## WMoRuNi (Pmmm, #47)
PET-OMat-S (machine-learned potential) results
unit cell volume: 56.17 Å³
number of formula units Z: 1

## HgSbAs (C2/m, #12)
r2SCAN+rVV10 results
unit cell volume: 321.6 Å³
number of formula units Z: 4

## V3CrFe10 (Amm2, #38)
MACE-MPA-0 (machine-learned potential) results
unit cell volume (Z = 2): 337.7 Å³
volume per atom: 12.06 Å³

## Al4BP5 (R3m, #160)
PET-MAD-S 1.6 (machine-learned potential) results
unit cell volume (hexagonal axes): 563.9 Å³
number of formula units Z: 3

## KPt2Si2 (I4/mmm)
DFT (r2SCAN) results
unit cell volume: 190.8 Å³
number of formula units Z: 2

## BaSrZr2SeS5 (Pmc2_1, #26)
r2SCANh results
unit cell volume: 499.6 Å³
number of formula units Z: 2

## Li2TaNbO6 (R-3)
SevenNet-l3i5+D3(BJ) (machine-learned potential) results
unit cell volume (hexagonal axes, 30 atoms): 323.4 Å³

## RbSrSb (P63/mmc)
HSE12 results
unit cell volume: 222.2 Å³
number of formula units Z: 2
volume per atom: 37.03 Å³